{"formula": "TaNi2Al", "sg": "Fm-3m", "xc": "LAK", "cell volume V (16 atoms) [Å³]": 216.7, "volume per atom [Å³]": 13.55}
{"formula": "YbMgF4", "sg": "C2/c", "xc": "r2SCAN meta-GGA", "volume of the unit cell [Å³]": 304.6, "number of atoms in the cell": 24}
{"formula": "MgZn2SeTe2", "sg": "Imm2", "xc": "DFT (PBEsol)", "unit cell volume [Å³]": 330.3, "number of atoms in the cell": 12, "volume per atom [Å³]": 27.53}
{"formula": "BaB4O7", "sg": "Pnma", "xc": "r2SCAN meta-GGA", "unit cell volume [Å³]": 426.7, "number of atoms in the cell": 48}
{"formula": "Mg3ZnGe4O12", "sg": "C2", "xc": "rigid-ion Morse (force field)", "conventional cell volume (40 atoms) [Å³]": 457.6}
{"formula": "CuFeCl4", "sg": "P-42c", "xc": "r2SCAN+rVV10", "unit cell volume (Z = 2) [Å³]": 279.6, "volume per atom [Å³]": 23.30}
{"formula": "Lu5ScGa10O24", "sg": "I-4c2", "xc": "r2SCAN meta-GGA", "unit cell volume [Å³]": 1787, "number of formula units Z": 4}
{"formula": "NiO", "sg": "P4/nmm", "xc": "rev-vdW-DF2", "unit cell volume [Å³]": 41.46, "number of atoms in the cell": 4}
{"formula": "Ta3NbS8", "sg": "Pmm2", "xc": "PBE+D3(BJ)", "unit-cell volume [Å³]": 220.1, "number of formula units Z": 1}
{"formula": "Nb6Cr", "sg": "C2/m", "xc": "DFT (PBEsol)", "unit-cell volume [Å³]": 232.8, "number of atoms in the cell": 14, "volume per atom [Å³]": 16.63}
{"formula": "Sc2V2O7", "sg": "C2/m", "xc": "HISS", "cell volume V (22 atoms) [Å³]": 276.2}
{"formula": "SrMnSn", "sg": "P4/nmm", "xc": "DFT (PBEsol)", "remark": "not the ground state", "unit cell volume (Z = 2) [Å³]": 159.1}
{"formula": "ordered InP0.25Sb0.75", "sg": "I-42m", "xc": "DFT (PBEsol)", "conventional cell volume (16 atoms) [Å³]": 512.9, "volume per atom [Å³]": 32.06}
{"formula": "RbNiI3", "sg": "P6_3/mmc", "xc": "SevenNet-l3i5 (machine-learned potential)", "unit cell volume (Z = 2) [Å³]": 372.1}
{"formula": "Ta5Co2B12", "sg": "Immm", "xc": "r2SCAN meta-GGA", "unit cell volume [Å³]": 336.3, "number of formula units Z": 2}
{"formula": "CsAlTe2", "sg": "C2/c", "xc": "DFT-LDA", "cell volume V [Å³]": 604.9, "number of formula units Z": 4, "volume per atom [Å³]": 37.80}
{"formula": "rutile GeO2", "sg": "P42/mnm", "xc": "RPBE", "volume of the conventional unit cell [Å³]": 59.96, "number of atoms in the cell": 6}
{"formula": "Ca2LaSc", "sg": "P4mm", "xc": "r2SCAN+D3(BJ)", "unit-cell volume [Å³]": 142.9, "number of formula units Z": 1}
{"formula": "BeOsGe", "sg": "I4mm", "xc": "HSE06 hybrid DFT", "cell volume V (6 atoms) [Å³]": 72.25}
{"formula": "Au2SbSe3", "sg": "P-3m1", "xc": "r2SCAN+rVV10", "unit cell volume (6 atoms) [Å³]": 129.2}
{"formula": "Nb2CuGe", "sg": "P4/mmm", "xc": "HSE06 hybrid DFT", "conventional cell volume [Å³]": 62.10, "number of formula units Z": 1, "volume per atom [Å³]": 15.53}
{"formula": "Ti3Co4Rh", "sg": "R-3m", "xc": "r2SCAN meta-GGA", "unit cell volume (hexagonal axes) [Å³]": 299.0, "number of atoms in the cell": 24}
{"formula": "Hf2TiC3", "sg": "Immm", "xc": "DFT (PBEsol)", "cell volume V [Å³]": 138.0, "number of atoms in the cell": 12}
{"formula": "CaLaSeS", "sg": "P4mm", "xc": "HISS", "cell volume V [Å³]": 206.8, "number of atoms in the cell": 8}
{"formula": "SrSc2S2Se2", "sg": "Cccm", "xc": "DFT (PBEsol)", "unit cell volume [Å³]": 741.9, "number of formula units Z": 4, "volume per atom [Å³]": 26.50}
{"formula": "RaSb", "sg": "P-62m", "xc": "r2SCAN+rVV10", "unit cell volume [Å³]": 556.9, "number of atoms in the cell": 12}
{"formula": "NaHSe", "sg": "P21/m", "xc": "r2SCAN meta-GGA", "unit cell volume [Å³]": 115.3, "number of atoms in the cell": 6}
{"formula": "LuAc2WO6", "sg": "P21/c", "xc": "r2SCAN+U", "cell volume V [Å³]": 294.8, "number of atoms in the cell": 20}
{"formula": "ScNbCo4", "sg": "F-43m", "xc": "PET-OMat-S (machine-learned potential)", "cell volume V [Å³]": 311.5, "number of atoms in the cell": 24}
{"formula": "Bi2Te2Se", "sg": "Cm", "xc": "rVV10", "unit cell volume [Å³]": 692.5, "number of atoms in the cell": 20}
{"formula": "Y4SeS3Te2", "sg": "C2", "xc": "PET-OMAD-S (machine-learned potential)", "cell volume [Å³]": 589.5, "number of formula units Z": 2, "volume per atom [Å³]": 29.47}
{"formula": "CaLaGa2Si2", "sg": "P-3m1", "xc": "PET-OMAD-S (machine-learned potential)", "cell volume (6 atoms) [Å³]": 129.1}